First-principles data

[r²SCAN] Ta6Nb5Rh (space group Immm): ρ × λ = 7.5 10⁻¹⁶ Ω m², resistivity–mean free path product along the most favorable axis = 5.9 10⁻¹⁶ Ω m², resistivity × electron MFP, worst axis = 9.2 10⁻¹⁶ Ω m², current spin polarization (I_maj − I_min)/(I_maj + I_min) = 0.00 %